First-principles data

[r2SCAN, against HSE06's band edges] orthorhombic Y2TiO5 in Pnma, interstitial Fe: defect donor level below the conduction band edge = 1.12 eV, deepest defect energy level (above the VBM or below the CBM, whichever is closer) = 2.52 eV
[r2SCAN+rVV10, against HSE06's band edges] Cd2SnSiAs4 in I-4, Fe on Si's site: defect donor level below the conduction band edge = 0.77 eV, defect acceptor level above the valence band edge = 0.38 eV, deepest defect energy level (above the VBM or below the CBM, whichever is closer) = 0.38 eV, peak emission energy E_em of the defect = 0.42 eV, classical carrier capture barrier ΔE_b = 0.41 eV
[r2SCAN, against HSE06's band edges] Ba4Ti3O10 in #42, fluorine at an interstitial site (F_i): defect donor level below the conduction band edge = 3.04 eV, defect acceptor level above the valence band edge = 0.80 eV
[r2SCAN, against HSE06's band edges] MgB7 in #74, nickel-for-boron substitution (NiB): defect donor level below the conduction band edge = 0.88 eV, defect acceptor level above the valence band edge = 1.63 eV, deepest defect energy level (above the VBM or below the CBM, whichever is closer) = 0.88 eV